Calculated properties

We ran r2SCAN on CaAg4Al2 [I4/mmm, no. 139] and found that its shear elastic modulus is 30.2 GPa, its Young's modulus of elasticity is 81.3 GPa, its Poisson ratio (ν) is 0.34, its mass density is 6.73 g/cc, its bulk modulus under hydrostatic loading is 87.0 GPa and its universal elastic anisotropy (AU) is 0.76.

When Ba4NdMn3O12 [R-3m, no. 166] (at a temperature of 300 K) is calculated with r²SCAN+U, the 50% thermal conductivity accumulation frequency is 79 cm^-1 and the 90% thermal conductivity accumulation frequency is 317 cm^-1.